V2PdC [R3m, No. 160]; r2SCAN-L; unit-cell volume (hexagonal axes) 142.6 Å³; number of atoms in the cell 12; volume per atom 11.88 Å³
Rb2AlInBi2H2 [Pm]; DFT-PBEsol; conventional cell volume (8 atoms) 230.4 Å³
Ti8Fe6IrPt [I4/mmm, No. 139]; r2SCAN+rVV10; unit cell volume (Z = 2) 422.8 Å³; volume per atom 13.21 Å³
RbSnP [R3m, No. 160]; DFT-PBEsol; unit-cell volume (hexagonal axes) 276.5 Å³; number of atoms in the cell 9; volume per atom 30.72 Å³
NaLaTa2O6 [Fm-3m, No. 225]; SCAN; conventional cell volume (Z = 4) 509.1 Å³
SnAs2S2Te2 [I-4m2]; DFT-PBE; unit-cell volume (Z = 2) 361.6 Å³; volume per atom 25.83 Å³
Ti2Sn3O10 [Cmm2, No. 35]; rigid-ion Morse (force field); unit cell volume (Z = 4) 681.0 Å³
LiPu(HF2)2F2 [P21/c, No. 14]; DFT-r2SCAN; unit cell volume (Z = 2) 231.6 Å³; volume per atom 11.58 Å³
SrSnO2 [Pmmn, No. 59]; MS0; unit-cell volume (Z = 2) 171.2 Å³
Si5CGe4 [R3m, No. 160]; PET-OMAD-S (machine-learned potential); cell volume (hexagonal axes) 567.4 Å³; number of atoms in the cell 30
Pt3Cd [R-3m, No. 166]; DFT-r2SCAN; cell volume (hexagonal axes, 12 atoms) 192.6 Å³; volume per atom 16.05 Å³
In3Sn2 [Fmmm]; DFT (LDA); conventional cell volume 511.9 Å³; number of atoms in the cell 20
In4AlP4Sb [Imm2, No. 44]; DFT-r2SCAN; volume of the conventional unit cell 524.3 Å³; number of formula units Z 2
NbVMo2 [Fm-3m, No. 225]; rev-vdW-DF2; volume of the conventional unit cell (Z = 4) 247.9 Å³
Sr5Ca3Si4 [Pm, No. 6]; LAK; unit cell volume 373.1 Å³; number of atoms in the cell 12; volume per atom 31.09 Å³
RbNa2LiF4 [Cmcm, No. 63]; DFT-r2SCAN; unit cell volume 441.0 Å³; number of formula units Z 4